r2SCAN with HSE06 band edges run on InBi2AgS5 in Cmc21, Pb replacing Bi, 4a site at x = 0, y = 0.35, z = 0.28, growth conditions giving the lowest defect formation energy (remark: further charges may be stable) finished: formation energy with Fermi level in mid gap = -0.24 eV
r2SCAN with HSE06 band edges run on SrZnSnP2O8 in P-1, Sb replacing Sn, at the defect's most favorable μ limit (remark: further charges may be stable) finished: formation energy with Fermi level in mid gap = 1.35 eV
r2SCAN+rVV10 with HSE06 band edges run on In2Te2Se in Cc, N replacing Te, 4a site at x = 0.15, y = 0.28, z = 0.9, growth conditions giving the lowest defect formation energy (remark: further charges may be stable) finished: formation energy with Fermi level in mid gap = 2.75 eV
r2SCAN+rVV10 with HSE06 band edges run on BiSr4I5 in C2/m, Sr-site vacancy, Wyckoff position 4i (0.17, 0, 0.11), at the chemical potential limit that most favours the defect (remark: further charges may be stable) finished: formation energy with Fermi level in mid gap = 1.44 eV
r2SCAN with HSE06 band edges run on NaKS in Pnma, S self-interstitial, at the defect's most favorable μ limit (remark: further charges may be stable) finished: formation energy with Fermi level in mid gap = 0.93 eV
r2SCAN with HSE06 band edges run on MgP2 in P43212, C on P's site, site 8b at 0.02 0.02 0.63, in the growth that favours it most finished: formation energy with Fermi level in mid gap = 2.39 eV
r2SCAN with HSE06 band edges run on CdCu2GeSe2S2 in Fmm2, Cd-site vacancy, at the defect's most favorable μ limit finished: formation energy with Fermi level in mid gap = 1.05 eV
r2SCAN+rVV10 with HSE06 band edges run on ZnCd3Se4 in P-43m, interstitial H atom, at the defect's most favorable μ limit finished: formation energy with Fermi level in mid gap = 1.51 eV
r2SCAN with HSE06 band edges run on HT-clinoenstatite MgSiO3, Si self-interstitial, at the defect's most favorable μ limit (remark: further charges may be stable) finished: formation energy with Fermi level in mid gap = 4.16 eV
r2SCAN with HSE06 band edges run on Ca2Ge3O8 in C2/m, O self-interstitial, at the defect's most favorable μ limit finished: formation energy with Fermi level in mid gap = 2.61 eV
r2SCAN with HSE06 band edges run on monoclinic CaGe2O5, F replacing O, Wyckoff site 4e at 0, 0.07, 0.25, growth conditions giving the lowest defect formation energy finished: formation energy with Fermi level in mid gap = -0.06 eV
r2SCAN+rVV10 with HSE06 band edges run on ZnMgSe2 in Pmn21, Pr replacing Zn, at the defect's most favorable μ limit finished: formation energy with Fermi level in mid gap = 1.13 eV
r2SCAN+rVV10 with HSE06 band edges run on NbI4 in Cmc21, I-site vacancy, Wyckoff site 8b, x = 0.24, y = 0.24, z = 0.84, at equilibrium with the host's decomposition phases finished: formation energy with Fermi level in mid gap = 0.73 eV
r2SCAN with HSE06 band edges run on LaBiO4 in C2/c, O vacancy, site 8f at 0.16 0.29 0.66, in equilibrium with the phases into which the crystal would decompose (remark: further charges may be stable) finished: formation energy with Fermi level in mid gap = 0.71 eV
r2SCAN+rVV10 with HSE06 band edges run on AlInAg2Te4 in I-4, Ag-site vacancy, 2c site (0, 0.5, 0.25), most favorable growth conditions for this defect finished: formation energy with Fermi level in mid gap = -0.06 eV
r2SCAN with HSE06 band edges run on β-Y2Si2O7 in C2/m, F on O's site, site 4i at 0.38 0 0.71, in the growth that favours it most finished: formation energy with Fermi level in mid gap = 0.26 eV
r2SCAN with HSE06 band edges run on ZnSrO2 in Pnma, interstitial H atom, at the defect's most favorable μ limit finished: formation energy with Fermi level in mid gap = 0.52 eV
r2SCAN with HSE06 band edges run on BeCdS2 in I-42d, S self-interstitial, at the defect's most favorable μ limit finished: formation energy with Fermi level in mid gap = 2.19 eV
r2SCAN with HSE06 band edges run on InGaN2 in I-42d, Ga vacancy, in equilibrium with the phases into which the crystal would decompose finished: formation energy with Fermi level in mid gap = 5.18 eV
r2SCAN+rVV10 with HSE06 band edges run on In2Ag2Se3S in C2, F replacing S, at the defect's most favorable μ limit (remark: further charges may be stable) finished: formation energy with Fermi level in mid gap = 1.08 eV
r2SCAN with HSE06 band edges run on zircon-type HfSiO4, interstitial Al atom, at the defect's most favorable μ limit finished: formation energy with Fermi level in mid gap = 2.64 eV
r2SCAN+rVV10 with HSE06 band edges run on Cd2TeSe in P-4m2, Se on Te's site, in the growth that favours it most finished: formation energy with Fermi level in mid gap = -0.04 eV
r2SCAN with HSE06 band edges run on (H3O)LiSO4 in Pna21, Eu on Li's site, in the growth that favours it most (remark: further charges may be stable) finished: formation energy with Fermi level in mid gap = 3.04 eV
r2SCAN with HSE06 band edges run on Al7GaO12 in R-3, F replacing O, Wyckoff site 18f, x = 0.0, y = 0.16, z = 0.25, optimal growth conditions for forming this defect (remark: further charges may be stable) finished: formation energy with Fermi level in mid gap = 0.79 eV
r2SCAN with HSE06 band edges run on CaS2C2N2 in C2/c, F replacing S, in equilibrium with the host's decomposition products (remark: further charges may be stable) finished: formation energy with Fermi level in mid gap = 1.67 eV
r2SCAN with HSE06 band edges run on Ba3As2O8 in R-3m, Mo replacing As, at the defect's most favorable μ limit finished: formation energy with Fermi level in mid gap = -0.61 eV
r2SCAN with HSE06 band edges run on HgNa2O2 in I4/mmm, interstitial H atom, at the defect's most favorable μ limit (remark: further charges may be stable) finished: formation energy with Fermi level in mid gap = 0.72 eV
r2SCAN+rVV10 with HSE06 band edges run on SnCdAsP in I212121, Al replacing Sn, at the defect's most favorable μ limit finished: formation energy with Fermi level in mid gap = 0.53 eV